Calculated properties

Mo2PoO8 [P-3m1]
functional: the Bethe-Salpeter equation (on r²SCAN's bands)
lowest singlet exciton binding energy from the Bethe–Salpeter equation: 1.192 eV
singlet–triplet exchange splitting of the lowest exciton: 494.3 meV

Sc₂Y₂SrO₇ [I4/mmm]
functional: r2SCAN meta-GGA
magnetic moment: 0.0 μ_B/atom

ZrAlK₃Br₁₀ [R3m]
functional: r2SCAN meta-GGA
E_form: -1.7 eV per atom

ZnSrPF [P4/nmm]
functional: HSE06 hybrid DFT
calculated minimum direct band gap: 1.71 eV

AlBPSb [P3m1]
functional: DFT (PBEsol)
softest optical mode frequency at q = 0 (negative if unstable): 84.69 1/cm

ZrNBr [I-4m2]
functional: r²SCAN+rVV10
lowest optic-mode frequency ω_opt,min: 26 1/cm
maximum zone-center phonon frequency with LO-TO splitting: 678 1/cm

HgCl [I4/mmm]
functional: r²SCAN+D4
magnetic moment: 0.0 μ_B/atom

CdHgSeTe [Pmm2]
functional: DFT (PBE)
calculated band gap: 0.0 eV

SrYNi4 [F-43m]
functional: r2SCAN meta-GGA
E_form: -0.1 eV per atom

CoMgSi [Imma]
functional: r2SCAN meta-GGA
crystal density: 4.64 g/cm³
energy relative to competing phases: 69 meV per atom
E_coh: 3.95 eV per atom
DOS at the Fermi level: 0.38 per eV per atom

PbPt₂Y [P6₃/mmc]
functional: r2SCAN meta-GGA
crystal density: 13.53 g/cm³
E_coh: 5.44 eV per atom
DOS at the Fermi level: 0.48 per eV per atom

LiBaSb [Pnma]
functional: r2SCAN meta-GGA
E_form: -1.1 eV per atom

arsenic trioxide (As₂O₃) [Cc]
functional: r²SCAN+rVV10
crystal density: 4.14 g/cm³
energy relative to competing phases: 8 meV per atom
E_coh: 4.22 eV per atom
experiment: As2O3 (amorphous): density 3.7026 g/cm³; As2O3 (arsenolite, Fd-3m): cohesive energy 4.1007 eV per atom (0 K)

I-Cu2WS4 [I-42m]
functional: r2SCAN meta-GGA
volume per atom: 21 A^3/atom

GaSrGeH [P3m1], ε_biax = +1% in the (0001) plane
functional: DFT (PBEsol)
shear modulus (VRH average): 41.37 GPa
polycrystalline Young's modulus (Hill): 96.70 GPa
elastic stiffness coefficient c11: 132.3 GPa
elastic stiffness coefficient c12: 27.78 GPa
elastic stiffness coefficient c13: 20.91 GPa

Ta₃Ba₂CsO₁₀ [Amm2]
functional: r2SCAN meta-GGA
crystal density: 7.82 g/cm³
energy relative to competing phases: 88 meV per atom
E_coh: 6.65 eV per atom